## GaN, Ca-Be pair (Ca_Ga–Be_Ga)
HSE06 results
remark: shallow levels aren't counted
lowest stable charge: -2 e

## β-Si3N4, Hf-Al pair (Hf_Si–Al_Si)
HSE06 results
remark: some electrons of Al_Si–Hf_Si(-3) may be the host's own; shallow levels aren't counted
lowest stable charge: -3 e

## bixbyite Sc2O3, Zr-N pair (Zr_Sc–N_O)
HSE06 results
remark: shallow levels aren't counted
lowest stable charge: -2 e

## ZnSe, vacancy-Al pair (V_Zn–Al_Zn)
HSE06 results
remark: shallow levels aren't counted
lowest stable charge: -1 e

## zincblende SiC, Al substituting for Si
HSE06 results
remark: shallow levels aren't counted
lowest stable charge: -1 e

## zinc-blende SiGe (F-43m), As on Si's site next to interstitial F, an ordered alloy
HSE06 results
remark: shallow levels aren't counted
lowest stable charge: 0 e

## GaAs, H-N pair (H_i–N_As)
HSE06 results
remark: the host may rearrange around N_As–H_i(-1); shallow levels aren't counted
lowest stable charge: -1 e

## o-HfO2 (No. 29), Sr-Mg pair (Sr_Hf–Mg_Hf)
HSE06 results
remark: shallow levels aren't counted
lowest stable charge: -4 e